DFT results

NiCaGeH in P4/nmm, tetragonal; DFT (r2SCAN); per-atom electron population of the occupied Ni(3d) states 8.9; occupied Ni 3d band center relative to the Fermi level -2.23 eV; per-atom electron population of the occupied Ge(4s) states 1.6; occupied Ge 4s band center relative to the Fermi level -8.80 eV; per-atom electron population of the occupied Ge(4p) states 3.3; occupied Ge 4p band center relative to the Fermi level -2.98 eV